hexagonal LiSrP in P6_3/mmc / optPBE-vdW / unit cell volume (Z = 2) 134.2 Å³
La2RuIn8 in P4/mmm / r2SCAN+rVV10 / volume of the unit cell 272.8 Å³ / number of formula units Z 1 / volume per atom 24.80 Å³
monoclinic NpCu2Li2S4 in C2/m / r2SCAN meta-GGA / volume of the unit cell (Z = 2) 335.7 Å³
rhombohedral SnMnTe2 in R-3m / r2SCAN+rVV10 / unit cell volume (hexagonal axes, 12 atoms) 337.2 Å³
Ruddlesden–Popper Ti2Sr3O7 in I4/mmm / DFT-LDA / volume of the unit cell 296.2 Å³ / number of formula units Z 2
hexagonal Ga2FeSi in P6_3/mmc / WC / unit cell volume 108.9 Å³ / number of formula units Z 2 / volume per atom 13.61 Å³
tetragonal CdPt6Nb in P4/mmm / r2SCAN meta-GGA / cell volume V 126.6 Å³ / number of formula units Z 1 / volume per atom 15.82 Å³
tetragonal AgCrY2C in P4/mmm / r2SCAN meta-GGA / cell volume V (Z = 1) 98.15 Å³
PtAu in Pmmn / PET-OMAD-S (machine-learned potential) / volume of the conventional unit cell (Z = 2) 63.81 Å³
monoclinic AlGa2Sb3 in Cm / r2SCAN meta-GGA / unit cell volume 698.4 Å³ / number of formula units Z 4
tetragonal Ni4MgAs2 in P4_2/mnm / DFT (PBEsol) / cell volume (Z = 2) 184.0 Å³
trigonal Sn2AuCo in P-3m1 / PET-OMat-S (machine-learned potential) / conventional cell volume 79.47 Å³ / number of atoms in the cell 4
orthorhombic Ga3NiLa4 in Pmm2 / r2SCAN meta-GGA / unit cell volume 211.6 Å³ / number of atoms in the cell 8 / volume per atom 26.45 Å³
rock-salt CaTe / r2SCAN meta-GGA / volume of the conventional unit cell 260.3 Å³ / number of atoms in the cell 8
hexagonal Pd3La7 in P6_3mc / MACE-MPA-0 (machine-learned potential) / unit-cell volume (Z = 2) 621.1 Å³ / volume per atom 31.06 Å³
monoclinic Nb2Ti3Cr2O13 in P2/m / r2SCAN+U / volume of the conventional unit cell (Z = 1) 237.4 Å³
trigonal BeBaSiO4 in P31c / r2SCAN+rVV10 / unit cell volume 179.9 Å³ / number of atoms in the cell 14
triclinic C4H11NO6P2 in P-1 / r2SCAN+rVV10 / unit cell volume (Z = 2) 404.2 Å³
orthorhombic GaPd2La in Cmcm / r2SCAN meta-GGA / conventional cell volume 318.1 Å³ / number of formula units Z 4
NiAuF6 in P-1 / r2SCAN+U / unit cell volume 112.1 Å³ / number of atoms in the cell 8
FeCoP2 in Pmn21 / r2SCAN meta-GGA / unit cell volume (8 atoms) 89.20 Å³ / volume per atom 11.15 Å³
Mg3(AsO4)2 in P21/c / r2SCAN meta-GGA / volume of the unit cell 344.0 Å³ / number of formula units Z 2 / volume per atom 13.23 Å³
tetragonal Pt4MgSc3 in P4/mmm / r2SCAN meta-GGA / unit cell volume (8 atoms) 137.6 Å³ / volume per atom 17.20 Å³
triclinic ordered Na0.5Li0.5VMoO6 in P1 / r2SCAN+rVV10 / unit cell volume 206.6 Å³ / number of atoms in the cell 18 / volume per atom 11.48 Å³